formula & space group & theory & intrinsic Seebeck coefficient at 900 K [uV/K] \\
\hline
Au2CaS4Sn & No. 23 & r2SCAN + SOC & -110 \\